Calculated properties

## CdGaAlS4 (space group I-4)
PBEsol, with the gap widened to HSE06's results
optical dielectric constant ε∞ with the gap opened to match HSE06: 4.8
static dielectric constant with the band gap corrected to the HSE06 value: 8.1